{"compound": "Li3LaBi2", "space_group": "P-3m1", "method": "RPBE", "unit cell volume [Å³]": 153.0, "number of atoms in the cell": 6}